Computed values

TaRu(101) (P4/mmm) grown on KF(100) (Fm-3m), lattice match 2 by r2SCAN+rVV10 => d_min (film–substrate) 2.10 Å, dipole-induced potential shift at the interface 4.10 eV
Y3Al5O12(110) (Ia-3d) grown on BaZrO3(110) (Pm-3m) by r2SCAN+rVV10 => d_min (film–substrate) 1.75 Å
Pm-3m PrMg(100) on Fm-3m BaO(100) by r2SCAN+rVV10 => d_min (film–substrate) 2.36 Å, dipole-induced potential shift at the interface 1.71 eV
HfW2(100) (Fd-3m) grown on Sb2S3(100) (Pnma) by r2SCAN+rVV10 => d_min (film–substrate) 2.33 Å, dipole-induced potential shift at the interface -0.72 eV
MoN(10-10) (P63mc) grown on InGaP2(001) (P-4m2) [zincblende (100)] by r2SCAN+rVV10 => d_min (film–substrate) 2.23 Å
IrGe4(0001) (P3121) grown on K2Pt(111) (Fm-3m) by r2SCAN+rVV10 => d_min (film–substrate) 2.36 Å, dipole-induced potential shift at the interface 3.16 eV
Si2N2O(100) (Cmc21) grown on WSe2(0001) (P63/mmc), lattice match 2 by r2SCAN+rVV10 => d_min (film–substrate) 2.88 Å
TiB2(10-12) (P6/mmm) grown on NaTlO2(10-14) (R-3m) by r2SCAN+rVV10 => d_min (film–substrate) 1.84 Å, dipole-induced potential shift at the interface -0.383 eV
TiN(100) (Fm-3m) grown on NaF(100) (Fm-3m) by r2SCAN+rVV10 => d_min (film–substrate) 2.43 Å, dipole-induced potential shift at the interface 1.12 eV
P63/mmc Nb2AlC(0001) on Pnma GeS(100) by r2SCAN+rVV10 => d_min (film–substrate) 2.46 Å, dipole-induced potential shift at the interface 0.947 eV
Pd(110) (Fm-3m) grown on YScO3(100) (Pnma) by r2SCAN+rVV10 => d_min (film–substrate) 2.03 Å, dipole-induced potential shift at the interface 0.842 eV
Tm(0001) (P63/mmc) grown on CaSe(100) (Fm-3m) by r2SCAN+rVV10 => d_min (film–substrate) 3.12 Å, dipole-induced potential shift at the interface 1.14 eV
Al(111) (Fm-3m) grown on Ge4As2Te7(0001) (R-3m) by r2SCAN+rVV10 => d_min (film–substrate) 2.86 Å, dipole-induced potential shift at the interface -0.370 eV
TaAs(001) (I41md) grown on BAs(100) (F-43m) by r2SCAN+rVV10 => d_min (film–substrate) 2.45 Å
R-3c LaAlO3(01-12) on I-42m Cu2CdSnS4(001) by r2SCAN+rVV10 => d_min (film–substrate) 1.88 Å
Pm-3m PrMg(100) on I-4 ZnGa2Te4(100) by r2SCAN+rVV10 => d_min (film–substrate) 2.72 Å, dipole-induced potential shift at the interface -2.20 eV
Sb(0001) (R-3m) grown on CdP2(100) (Pna21) by r2SCAN+rVV10 => d_min (film–substrate) 2.86 Å, dipole-induced potential shift at the interface 0.12 eV
Ag3Sn(001) (Pmmn) grown on SnSe(100) (Pnma) by r2SCAN+rVV10 => d_min (film–substrate) 2.86 Å, dipole-induced potential shift at the interface 0.33 eV
Ti3Al(10-10) (P63/mmc) grown on BeO(11-20) (P63mc) by r2SCAN+rVV10 => d_min (film–substrate) 2.12 Å, dipole-induced potential shift at the interface 0.223 eV
YZn(100) (Pm-3m) grown on CdTe(110) (F-43m) by r2SCAN+rVV10 => d_min (film–substrate) 2.98 Å, dipole-induced potential shift at the interface -1.15 eV
Ni(111) (Fm-3m) grown on AlInN2(010) (Pmc21) [wurtzite (10-10)] by r2SCAN+rVV10 => d_min (film–substrate) 1.96 Å, dipole-induced potential shift at the interface 0.742 eV
HgIn(11-20) (R-3m) grown on ZnSnSb2(100) (I-42d) by r2SCAN+rVV10 => d_min (film–substrate) 2.71 Å, dipole-induced potential shift at the interface -0.35 eV
Pd7Se4(010) (P21212) grown on GeTe(110) (Fm-3m) by r2SCAN+rVV10 => d_min (film–substrate) 2.39 Å
Pm-3m TbZn(110) on C2221 Y3TaO7(100) by r2SCAN+rVV10 => d_min (film–substrate) 2.30 Å, dipole-induced potential shift at the interface 2.62 eV